Computed values

tetragonal Cr₃MnNi₁₂ (P4/mmm, no. 123) by r²SCAN + SOC → spin magnetization μ₀M 0.95 T
tetragonal FeCoNi₆ (P4/mmm, no. 123) by r²SCAN + SOC → spin magnetization μ₀M 1.28 T
orthorhombic NaLiCr₂Se₄ (Imma, no. 74) by r²SCAN + SOC → spin magnetization μ₀M 0.45 T
cubic Fr₂NaRuF₆ (Fm3̄m, no. 225) by r²SCAN + SOC → spin magnetization μ₀M 0.07 T
MnFe2Rh (I-4m2) by r²SCAN + SOC → spin magnetization μ₀M 0.52 T
tetragonal CoNi₉Ge₂ (P4/mmm, no. 123) by r²SCAN + SOC → spin magnetization μ₀M 0.47 T
tetragonal Fe₂PdAu (P4/mmm, no. 123) by r²SCAN + SOC → spin magnetization μ₀M 1.36 T
rhombohedral Sc₂Ru₃Zn (R3̄m, no. 166) by r²SCAN + SOC → spin magnetization μ₀M 0.19 T